According to r²SCAN, Ni₃Pt₄Zn (space group I4/mmm) has a states at the Fermi level per eV per atom of its element (Ni 3d) of 1.09, a states at the Fermi level per eV per atom of its element (Pt 5d) of 0.45 and a states at the Fermi level per eV per atom of its element (Zn 3d) of 0.015.
According to r2SCAN+U+rVV10, CeCl₈Na₂Ti (space group P2/m) has a field gradient Vzz (Na) of 0.35 ×10²¹ V/m², a field gradient's asymmetry (Na) of 0.35, a quadrupole coupling size (Na) of 0.888 MHz, a highest NQR line (Na) of 0.453 MHz, a field gradient Vzz (Ti) of 4.89 ×10²¹ V/m² and a field gradient's asymmetry (Ti) of 0.13.
At the r2SCAN+rVV10 level, trigonal Si₃N₄(101̄0) with a tetragonal SrWO₄(001) overlayer shows a work of separation of 1.42 J/m², a shortest distance across of 1.66 Å and an interface dipole of -1.27 eV.
According to r²SCAN, Ga₃PtRu₂Sc₃ (space group P6̄2m) has an absorption of a small sphere in water (400 to 700 nm) of 14 μm²/μm³ and an absorption of a small sphere in water (700 to 1350 nm) of 6.1 μm²/μm³.